Crystal	Space group	Case	Method	Result
EuMoH5	P21/m	-	HSE06	calculated direct band gap 0.75 eV
NbVMn	Imma	-	r2SCAN	single-crystal elastic constant C11 289 GPa; single-crystal elastic constant C12 89.9 GPa; single-crystal elastic constant C13 135 GPa; single-crystal elastic constant C22 306 GPa; single-crystal elastic constant C23 80.9 GPa; single-crystal elastic constant C33 262 GPa
SmCo9Si4 (samarium cobalt silicide)	I4/mcm	-	r2SCAN	CIELAB lightness L* 78; CIELAB a* (+ red, − green) 2; colour coordinate b* 3; C* (CIELAB color) 4
C5H6N2O4	P-1	-	r²SCAN+rVV10	single-crystal elastic constant C44 6.9 GPa; single-crystal elastic constant C55 8.2 GPa; single-crystal elastic constant C66 9.4 GPa; single-crystal elastic constant C14 -1.8 GPa; single-crystal elastic constant C15 0.8 GPa; single-crystal elastic constant C16 -1.6 GPa
Hf5ZrRu4	P4/mmm	-	r2SCAN	resistivity–mean free path product along the worst axis 44.0 ×10⁻¹⁶ Ω m²
K3P7 (potassium phosphide)	P41	-	r²SCAN+rVV10	heat of formation -0.5 eV atom⁻¹
barium tetragermanate-type BaSi4O9	P321	valence-band holes	HSE06+SOC	thermoelectric power at 900 K and a carrier density of 1e+18 cm⁻³ 771 μV/K; thermoelectric power at 900 K and a carrier density of 1e+19 cm⁻³ 572 μV/K; thermoelectric power at 900 K and a carrier density of 1e+20 cm⁻³ 374 μV/K; thermoelectric power at 900 K and a carrier density of 1e+21 cm⁻³ 179 μV/K
TiMnPd6 intermetallic	P4/mmm	(0 0 1) surface plane, top layer 2 Pd, then TiPd	r2SCAN	work function 4.6 eV
Ca2AuBi intermetallic	Fm-3m	ε_biax = -2.25% in the (001) plane, all other strains zero	PBEsol	minimum optical phonon frequency ω_min at the Γ point (imaginary modes negative) 39.06 cm-1
Y2TeS2(0 1 1) surface	Immm	-	r²SCAN+rVV10	surface IP 5.9 eV
V2MoB4 (vanadium molybdenum boride)	Immm	-	r2SCAN	partial DOS of V 3d states at EF per eV and V atom 0.83; partial DOS of Mo 4d states at EF per eV and Mo atom 0.59; partial DOS of B 2p states at EF per eV and B atom 0.071
Im-3m Na(110)/P-6m2 MoC(10-10) interface	-	-	r²SCAN+rVV10	W_sep 1.68 J m-2; shortest interatomic distance across the interface 2.60 Å; work function of Na minus that of MoC -2.41 eV
ZnSiPSb	Cc	in the ZnSiPAs lattice	PBEsol	calculated E_gap 0.4 eV
YScZr2N4 (yttrium scandium zirconium nitride)	R-3m	spin-orbit: if heavy	r²SCAN with the coupling to phonons	r2SCAN electronic specific heat coefficient γ, including any spin-orbit correction 6.49 mJ/(mol K²)
MgMnB4 (magnesium manganese boride)	Cmmm	-	r2SCAN	partial DOS of Mn 3d states at EF per eV and Mn atom 0.36; partial DOS of B 2p states at EF per eV and B atom 0.032
Zr5Pd9P7 (zirconium palladium phosphide)	Amm2	-	r2SCAN	partial DOS of Zr 4d states at EF per eV and Zr atom 0.49; partial DOS of Pd 4d states at EF per eV and Pd atom 0.22; partial DOS of P 3p states at EF per eV and P atom 0.15